Calculated properties

AgCO3 (Ama2, orthorhombic)
functional: rev-vdW-DF2
energy relative to the most stable decomposition products: 51 meV per atom
N(EF): 0.38 per eV per atom

KO3Br (R3m, rhombohedral), +3.6% (0001) biaxial strain
functional: DFT (PBEsol)
lowest ω_opt(Γ) (< 0 if imaginary): 81.24 cm⁻¹

MnF4 (P-1)
functional: r²SCAN+U
average volume per atom: 12.0 A^3/atom

W4Al2CN (P-3m1, trigonal)
functional: PET-MAD-S 1.6 (machine-learned potential)
compression modulus: 226 GPa

CaPtSi3 (I4mm, tetragonal)
functional: r2SCAN meta-GGA
calculated density: 6.03 g/cm3
energy relative to the most stable decomposition products: 12 meV per atom
E_coh: 5.04 eV/atom
N(EF): 0.27 per eV per atom

RbPbBr3 (Pnma)
functional: r²SCAN+rVV10
calculated density: 4.82 g/cm3
energy relative to the most stable decomposition products: 51 meV per atom
E_coh: 3.08 eV/atom

NiCu2In (F-43m, cubic)
functional: MACE-MPA-0 (machine-learned potential)
lowest ω_opt(Γ) (< 0 if imaginary): 132.2 cm⁻¹

Li6Al5H5 (R-3m, rhombohedral), wavelength: 633, thickness: 10
functional: r²SCAN+rVV10
chroma C*: 4
solar absorption efficiency of a flat surface: 19 %
visible light transmission (VLT) at 10 nm film thickness: 16 %
hyperbolic bandwidth: 0.66 eV
633 nm reflectivity contrast between light polarizations: 33 points

K2BaMnRu2O9 (R-3m)
functional: r²SCAN+U
largest local moment: 2.55 μB
spontaneous magnetization: 0.00 T
energy of the lowest non-ferromagnetic order relative to the ferromagnetic state: -254 meV per magnetic atom

MnTiO3 (R3c)
functional: r²SCAN+U
energy relative to the most stable decomposition products: 37 meV per atom

VNi2Rh (I4/mmm, tetragonal)
functional: r2SCAN meta-GGA
calculated density: 9.53 g/cm3
energy relative to the most stable decomposition products: 44 meV per atom
E_coh: 5.10 eV/atom
N(EF): 1.18 per eV per atom

PbSnI4 (Pmc2_1, orthorhombic)
functional: HSE06 hybrid DFT
calculated Eg (direct): 2.57 eV
calculated Eg (with SOC): 1.99 eV